Simulation summary

Mn2NaTe4 in R-3m / r2SCAN+rVV10 / magnetisation 0.45 T / spin polarisation at Fermi level 68 %
NdKP4O12 in P21 / DFT-r2SCAN / electron Frohlich coupling 3.00 / electron polaron binding 178 meV / electron polaron mass 1.1 m_e / hole Frohlich coupling 8.86 / mean longitudinal polar phonon 57 meV
Au11CuSr in C2/m / DFT-r2SCAN / resistivity times mean free path along worst axis 20.7 ×10⁻¹⁶ Ω m²
Al3AgAs2Te2 in P-4m2, missing silver atom, at the allowed chemical potentials that minimize its formation energy / r2SCAN+rVV10 with HSE06 band edges / formation energy with Fermi level in mid gap -0.49 eV
ordered SrSe0.5S0.5 in R-3m / Boltzmann equation in r2SCAN+rVV10 / share of the lattice thermal conductivity that is tunnelling between modes at 300 K by the Boltzmann equation in r2SCAN 0.90 % / ratio of the best direction's lattice thermal conductivity to the worst's at 300 K by the Boltzmann equation in r2SCAN 1.03 / lattice thermal conductivity in its worst direction at 300 K by the Boltzmann equation in r2SCAN 8.29 W/(m K) / mean width of the phonons, as a share of their frequency, at 300 K by the Boltzmann equation in r2SCAN 0.92 % / mean lattice thermal conductivity in r2SCAN with dispersion forces at 300 K 8.37 W/(m K)
GaPtTi2 in P4/mmm / DFT-r2SCAN / field gradient Vzz (Ti) -1.90 ×10²¹ V/m² / field gradient's asymmetry (Ti) 0.00 / quadrupole coupling size (Ti) 11.3 MHz / highest NQR line (Ti) 2.43 MHz / field gradient Vzz (Ga) -0.35 ×10²¹ V/m² / field gradient's asymmetry (Ga) 0.00
AgIn2AsTe2 in I-4m2 / HSE06 with spin-orbit coupling where it matters, over all directions / mean electron effective mass 0.05 electron masses
Mg3SrSi2 in C2/m / DFT-r2SCAN / elastic constant (C11) 105 GPa / elastic constant (C12) 25.2 GPa / elastic constant (C13) 27.1 GPa / elastic constant (C22) 97.9 GPa / elastic constant (C23) 33.8 GPa / elastic constant (C33) 83.6 GPa
W5N6 in P63/mcm / DFT-r2SCAN / mean phonon frequency (W) 205 cm-1 / mean phonon frequency (N) 588 cm-1
Ru4TeSe7 in R3 / the study of doping limits (r2SCAN+rVV10, against HSE06's band edges) / p-type doping limit above the valence-band top -0.25 eV / n-type doping limit below the conduction-band bottom -1.26 eV
Bi2BaN2 in I4/mmm / PET-MAD-S 1.6 (machine-learned potential) / formation energy 0.32 eV per atom
Ga2Ca2GeO7 in P21 / DFT-r2SCAN / static dielectric constant 14.1
SrSnIrO6 in P-31c / DFT-r2SCAN / mean on site force constant (Sr) 90 N/m / mean on site force constant (Sn) 388 N/m / mean on site force constant (Ir) 750 N/m / mean on site force constant (O) 216 N/m
hexagonal BN, hydrogen-hydrogen pair (H_i–H_i) / PBE0 (remark: H_i–H_i(+2) is lower with its parts further apart) / transition level above valence band (+2/0) 1.45 eV
C12H10Cl2HgN2O4 in P-1, electron transport / HSE06 + spin-orbit coupling (remark: The electrons are so heavy that they may hop rather than move in bands, which the calculation assumes) / Seebeck coefficient at 600 K (doping 1e+18 per cm³) -722 μV/K / Seebeck coefficient at 600 K (doping 1e+19 per cm³) -524 μV/K / Seebeck coefficient at 600 K (doping 1e+20 per cm³) -326 μV/K / Seebeck coefficient at 600 K (doping 1e+21 per cm³) -141 μV/K
CaAgBiS3 in P21/m / DFT-HSE06 / calculated band gap 2.00 eV
SrPb2NpO6 in R3 / r2SCAN+U / formation energy -2.38 eV per atom
Ga2MgSe2S2 in R-3m, missing selenium atom / DD-RSH-CAM (remark: further charges may be stable) / transition level above valence band (+2/0) 1.17 eV / transition level below conduction band (+2/0) 1.82 eV / transition level above valence band (0/-1) 2.31 eV / transition level below conduction band (0/-1) 0.68 eV / transition level above valence band (-1/-2) 2.40 eV / transition level below conduction band (-1/-2) 0.59 eV
ordered In0.875Al0.125As0.25Sb0.75 in Pm / DFT-PBEsol / volume 32.2 Å³ per atom
Ga5Rh4Nb in P4/mmm / DFT-r2SCAN / plasma frequency 3.80 eV / rms Fermi velocity 5.10 ×10⁵ m/s / resistivity times mean free path 19.2 ×10⁻¹⁶ Ω m² / lowest plasma frequency 3.26 eV / highest plasma frequency 4.04 eV / resistivity times mean free path along best axis 16.1 ×10⁻¹⁶ Ω m²
AuMgO2 in P-1 / DFT-r2SCAN / bulk modulus 135 GPa
TaGaBaO5 in C2/c / DFT (LDA) / mean electron effective mass 0.65 electron masses
ordered Ga0.5Al0.5Te in P-6m2 / r2SCAN+rVV10 / formation energy -0.43 eV per atom
thortveitite-type V2Cd2O7 / G0W0+BSE / binding energy of the lowest direct exciton 1.349 eV / energy of the lowest bright exciton 3.233 eV / refractive index at 589 nm with excitons 2.124